Calculated properties

compound & space group & theory & result \\
\hline
RbNaNiAs$_2$ & Cmcm, no. 63 & r2SCAN & conventional cell volume (20 atoms) 483.0 Å³ \\
BeCd2ZnSe4 & Pm & PBE & conventional cell volume (8 atoms) 197.8 Å³ \\
C14 HfFe$_2$ & P6$_3$/mmc, no. 194 & r2SCAN & conventional cell volume 174.4 Å³; number of atoms in the cell 12; volume per atom 14.53 Å³ \\
Cu$_2$GaBTe$_4$ & I$\bar{4}$, no. 82 & PBEsol & conventional cell volume (Z = 2) 381.5 Å³ \\